Calculated properties

r2SCAN+rVV10 predicts that C10H10Cl2N2Pd (space group C2/c, no. 15) has an E_form of -0.13 eV per atom.

r2SCAN+U predicts that Cr2PO4I (space group P21/c, no. 14) (evaluated at temperature T = 600 K) has a phonon frequency below which 50% of the heat is carried for a grain size of 100 nm of 110 cm⁻¹ and a phonon frequency below which 90% of the heat is carried for a grain size of 100 nm of 337 cm⁻¹.

r2SCAN+rVV10 gives Fr3Pu2Cl8 (space group P-1) a volume of 36.1 Å³ per atom.

r²SCAN gives Pd3Sc2Y (space group P4/mmm, no. 123) (under biaxial strain of +0.8% in the (001) plane) a strain component in the direction normal to (001) of -0.627 %.